First-principles data

| compound | symmetry | system | functional | remark | result |
|---|---|---|---|---|---|
| monoclinic BiNiZr2 | P21/m | - | r2SCAN | - | electrons per atom (filled shells, Zr 4d) 3.1; band centre from the Fermi level (filled shells, Zr 4d) -1.94 eV; electrons per atom (filled shells, Ni 3d) 8.8; band centre from the Fermi level (filled shells, Ni 3d) -2.32 eV; electrons per atom (filled shells, Bi 6s) 1.6; band centre from the Fermi level (filled shells, Bi 6s) -11.80 eV |
| BaSrSn | Pnma | electrons | HSE06+SOC | - | highest power factor over relaxation time (with a coefficient of at least 100 microvolt per K, 300 K) 6.1 ×10¹⁰ W/(m K² s) |
| triclinic AuAgI6 | P-1 | - | r²SCAN+rVV10 | - | formation energy -0.1 eV/atom |
| orthorhombic HfTeSe4(010) | Cmc21 | - | r²SCAN+rVV10 | - | surface semilocal ionisation energy 5.11 eV; surface semilocal electron affinity 4.60 eV |
| NaPdH3 | Pm-3m | - | r2SCAN | - | volume 9 Å³/atom |
| Pd8Te | I4/mmm | - | r2SCAN | - | shear modulus 30.3 GPa; Young's modulus 85.8 GPa; Poisson ratio 0.42; density 11.6 g/cm³; hydrostatic bulk modulus 170 GPa; universal anisotropy index 6.3 |
| tetragonal Sn2NiMgLa | P4/nmm | - | r2SCAN | - | colour CIELAB (L*) 76; colour CIELAB (a*) 1; colour CIELAB (b*) 5; colour CIELAB (C*) 5 |
| orthorhombic CaNiVO9P2 | Pnma | - | HSE06 | - | theoretical band gap 3.5 eV |
| cubic Tl3Eu | Pm-3m | - | r2SCAN | - | shear modulus 16.5 GPa; Young's modulus 43.3 GPa; Poisson ratio 0.31; density 11.1 g/cm³; hydrostatic bulk modulus 37.7 GPa; universal anisotropy index 0.41 |
| rhombohedral Ni2CaTeO6 | R3 | - | r²SCAN+U | - | electrons per atom (filled shells, O 2p) 5.1; band centre from the valence band top (filled shells, O 2p) -2.78 eV |
| triclinic CrZnP2O7 | P-1 | absolute temperature 300 K | r²SCAN+U | - | median speed (heat carriers along the worst direction) 1.7 km/s; median lifetime (heat carriers along the worst direction) 2.5 ps |
| BaCa3Ge2 | Pmc21 | - | r2SCAN | - | mean Bader charge (Ba) 1.11 e; mean Bader charge (Ca) 1.31 e; mean Bader charge (Ge) -2.52 e |
| FrAlBr4 | Pnma | - | r²SCAN+rVV10 | - | energy above hull 0.0 meV/atom; density 4.22 g/cm³; formation energy with spin-orbit coupling -1.607 eV/atom |
| monoclinic Pu2RbSbS8 | Cm | 121Sb Mössbauer spectrum | r²SCAN+rVV10 | - | isomer shift against InSb (Sb) -4.19 mm/s; quadrupole coupling (Sb) 9.40 mm/s; field gradient Vzz (Sb) -21.4 ×10²¹ V/m²; field gradient's asymmetry (Sb) 0.64 |
| Co2NiCu | P21/m | - | r2SCAN | - | net magnetic moment 1.1 μB/atom |
| monoclinic C8H18Cl4N2O4Pt | P21/c | - | r²SCAN+rVV10 | - | mean Bader charge (N) -1.08 e; mean Bader charge (H) 0.24 e; mean Bader charge (Pt) 0.57 e; mean Bader charge (C) 0.55 e; mean Bader charge (O) -1.24 e; mean Bader charge (Cl) -0.54 e |
| tetragonal Cr4BiAgO14 | I4 | - | r2SCAN | - | hydrostatic bulk modulus 56.7 GPa |
| Na2CuSi4O10 | P-1 | - | r2SCAN | - | electron mass (along a) 7.4 m_e; electron mass (at 10° from c) 42 m_e |
| Se66Sb20Ge14 glass | - | - | r²SCAN+rVV10 | a learned potential made the glass; this method failed its lab check; its conductivities tend to be low | Allen-Feldman thermal conductivity (600 K) 0.145 W/(m K) |
| rhombohedral Ga7In6 | R-3m | - | r2SCAN | - | reflectance (450 nm) 92 %; reflectance (550 nm) 92 %; reflectance (633 nm) 92 %; reflectance (650 nm) 92 % |
| tetragonal ZnAuRhHf | I-4m2 | - | r2SCAN | - | states at the Fermi level per eV per atom of its element (Hf 5d) 0.16; states at the Fermi level per eV per atom of its element (Rh 4d) 0.12; states at the Fermi level per eV per atom of its element (Au 5d) 0.028; states at the Fermi level per eV per atom of its element (Zn 3d) 0.002 |
| ScCr2Al4 | I4/mmm | - | r2SCAN | - | interband ε2 (0.5 eV) 16; interband ε2 (0.75 eV) 25; interband ε2 (1 eV) 22; interband ε2 (1.25 eV) 22; interband ε2 (1.5 eV) 24; interband ε2 (2 eV) 24 |
| trigonal Ba3Li2NaH9 | P-3m1 | - | r2SCAN | - | vibrational free energy (50 K) 99 meV/atom; vibrational free energy (100 K) 97 meV/atom; vibrational free energy (200 K) 88 meV/atom; vibrational free energy (298 K) 75 meV/atom; vibrational free energy (600 K) 3 meV/atom; vibrational free energy (1000 K) -142 meV/atom |
| NS | P21/c | - | HSE06+BSE | doubtful: a label or description may not fit the structure that was computed | binding energy of the lowest direct exciton 1.726 eV |